Computed values

Compound & Space group & Functional & Remark & Result \\
\hline
CsY5S8 & C2/m & r²SCAN+rVV10 & - & unit-cell volume 754.6 Å³; number of formula units Z 2; volume per atom 26.95 Å³ \\
monoclinic Ba2Ir3O8 & C2/m & r²SCAN+rVV10 & - & unit cell volume 388.2 Å³; number of formula units Z 2 \\
tetragonal Rh2FeAl & P4/mmm & MACE-MPA-0 (machine-learned potential) & - & unit cell volume (Z = 1) 54.69 Å³ \\
LaEu2TaO6 & C2/m & r2SCAN & - & unit cell volume (20 atoms) 299.8 Å³ \\
rhombohedral Ga2PSb & R3m & r2SCAN & - & unit cell volume (hexagonal axes) 585.9 Å³; number of formula units Z 6 \\
orthorhombic YMgB8 & Pmc2_1 & r2SCAN & - & volume of the conventional unit cell 198.6 Å³; number of atoms in the cell 20; volume per atom 9.930 Å³ \\
trigonal TiSnSe4 & P3m1 & PET-MAD-S 1.6+D3(BJ) (machine-learned potential) & - & conventional cell volume (6 atoms) 145.6 Å³ \\
tetragonal V2Al & P4_2/mnm & PBE & - & unit cell volume (30 atoms) 418.9 Å³ \\
tetragonal CaHfGa & P4/nmm & PET-MAD-S 1.6 (machine-learned potential) & - & unit-cell volume 149.6 Å³; number of atoms in the cell 6; volume per atom 24.94 Å³ \\
tetragonal BeTe & P4_2/mnm & MS-B86bl & - & unit cell volume (Z = 4) 192.6 Å³ \\
Pt2S2SeTe & Cm & PET-OMat-S (machine-learned potential) & doubtful: it relaxed to a cell whose proportions differ from the given one's by over 8% & unit cell volume 264.1 Å³; number of formula units Z 2 \\
tetragonal Ba2VRuO6 & P4/mmm & PBE & - & unit cell volume 128.1 Å³; number of atoms in the cell 10 \\
LaFeNi4 & P6/mmm & r2SCAN & - & volume of the conventional unit cell (18 atoms) 259.7 Å³ \\
orthorhombic GeScInTe4 & Cmme & PBE & - & cell volume V (Z = 4) 855.3 Å³; volume per atom 30.55 Å³ \\
TiSnO4 & P-421m & HSE06 & - & unit-cell volume 133.9 Å³; number of atoms in the cell 12 \\
hexagonal ReB2 & P6_3/mmc & PBEsol & - & unit cell volume (12 atoms) 105.7 Å³ \\
Sc2IrPd3Sn4 & P-4m2 & r2SCAN & - & unit cell volume (10 atoms) 207.2 Å³ \\
tetragonal WMoRhAl5 & P4/mmm & PBEsol & - & unit cell volume 117.8 Å³; number of formula units Z 1 \\
ZrGeO4 & P21/c & PBEsol & - & cell volume 135.0 Å³; number of atoms in the cell 12 \\
monoclinic Mg2Ni3O8 & C2/m & HSE06 & - & unit-cell volume 249.0 Å³; number of atoms in the cell 26 \\
orthorhombic Ti3Bi & Cmcm & r2SCAN & - & conventional cell volume 299.2 Å³; number of atoms in the cell 16 \\
BaMg2Zn9 & R-3m & r2SCAN & - & unit-cell volume (hexagonal axes, Z = 3) 638.6 Å³; volume per atom 17.74 Å³ \\
BeAlAsSe & R3m & r²SCAN+rVV10 & - & unit cell volume (hexagonal axes, Z = 3) 241.7 Å³ \\
B2 ZrRu & - & MS2 & - & unit cell volume (Z = 1) 34.26 Å³ \\